First-principles data

Cl2 Cs3 F6 W1 (C2/m, #12) by r2SCAN+U -> effective hole mass along the crystallographic c axis 42 m_0
B3 H8 Rb1 (Cmcm, #63) by r²SCAN -> effective hole mass along the crystallographic c axis 1.7 m_0, hole effective mass along a 2.0 m_0, m*<sub>h</sub>,b 9.7 m_0
potassium hexafluororhenate(IV) (K<sub>2</sub>ReF<sub>6</sub>) (P-3m1, #164) by r²SCAN -> m<sub>h</sub> (∥ ab) 14 m_0
Br6 Hg1 In2 Np1 (R3, #146) by r2SCAN+rVV10 -> m<sub>h</sub> (∥ ab) 2.0 m_0, effective hole mass along the crystallographic c axis 0.94 m_0
Cd5 O25 P6 V3 (C2/c, #15) by r2SCAN+U -> m*<sub>h</sub>,b 10 m_0
Cl5 Ga1 Rb4 (I4, #79) by r2SCAN+rVV10 -> m<sub>h</sub> (∥ ab) 27 m_0, effective hole mass along the crystallographic c axis 0.72 m_0
Ac2 Au1 Ir1 O8 (P-1, #2) by r²SCAN -> effective hole mass along a direction 3° from the a axis 1.6 m_0, m* of holes at 19° from the c-axis 3.1 m_0, effective mass of holes at 19° to the ac-plane normal 20 m_0
BiInS2 (P3m1) by r2SCAN+rVV10 -> m<sub>h</sub> (∥ ab) 1.0 m_0, effective hole mass along the crystallographic c axis 0.53 m_0
Ba1 Ga2 O6 Ti1 (C2/c, #15) by r²SCAN -> effective hole mass m<sub>h</sub> along the reciprocal axis a* 2.6 m_0, effective hole mass along the crystallographic c axis 8.7 m_0, m*<sub>h</sub>,b 11 m_0
In2BP3O12 (P63/m) by r²SCAN -> m<sub>h</sub> (∥ ab) 16 m_0, effective hole mass along the crystallographic c axis 7.3 m_0
Au1 Br6 Hg1 Na2 (P1, #1) by r2SCAN+rVV10 -> effective mass of holes at an angle of 2° to [011] 5.4 m_0, effective mass of holes at an angle of 18° to [11−1] 20 m_0
Al1 Au1 S2 (Ibam, #72) by r2SCAN+rVV10 -> effective hole mass along the crystallographic c axis 0.15 m_0, m*<sub>h</sub>,b 0.64 m_0, hole effective mass along a 0.76 m_0
B1 O9 Pr3 W1 (P6<sub>3</sub>, #173) by r²SCAN -> m<sub>h</sub> (∥ ab) 15 m_0, effective hole mass along the crystallographic c axis 2.3 m_0
Li2NpN2 (P-3m1) by r²SCAN -> m<sub>h</sub> (∥ ab) 4.4 m_0
I1 O6 Sr1 Y1 (P-31c, #163) by r²SCAN -> m<sub>h</sub> (∥ ab) 5.3 m_0, effective hole mass along the crystallographic c axis 11 m_0
LiCaWF8 (I-4) by r2SCAN+U -> m<sub>h</sub> (∥ ab) 17 m_0
Am2 Cl8 Cs5 I1 S4 (Immm, #71) by r2SCAN+rVV10 -> hole effective mass along a 9.6 m_0
C10H12N2O5 (P21) by r2SCAN+rVV10 -> effective hole mass along a direction 3° from the a axis 6.0 m_0, m*<sub>h</sub>,b 31 m_0
Cu2 Mn2 O7 (Fdd2, #43) by r2SCAN+U -> hole effective mass along a 3.4 m_0, m*<sub>h</sub>,b 3.9 m_0, effective hole mass along the crystallographic c axis 12 m_0
K1 Li3 O4 Ti1 (P-1, #2) by r²SCAN -> effective mass of holes at an angle of 17° to [1−10] 4.2 m_0, effective mass of holes at an angle of 25° to [11−1] 6.3 m_0, effective mass of holes at an angle of 9° to [011] 9.1 m_0
C<sub>26</sub>H<sub>32</sub>N<sub>2</sub>O<sub>8</sub> (P-1, #2) by r2SCAN+rVV10 -> m* of holes at 6° from the c-axis 12 m_0
P2 S6 V1 (P1, #1) by r2SCAN+rVV10 -> effective hole mass along a direction 18° from the a axis 1.5 m_0, effective mass of holes at an angle of 11° to [1−1−1] 2.6 m_0, effective mass of holes at 27° to the ac-plane normal 7.4 m_0
Rb2Gd2Te3S (P3m1) by r2SCAN+rVV10 -> m<sub>h</sub> (∥ ab) 0.45 m_0
Na4Ge2Te5 (P-1) by r2SCAN+rVV10 -> m* of holes at 12° from the normal to (100) 0.89 m_0, effective mass of holes at an angle of 12° to [01−1] 1.4 m_0, effective mass of holes at an angle of 4° to [011] 9.1 m_0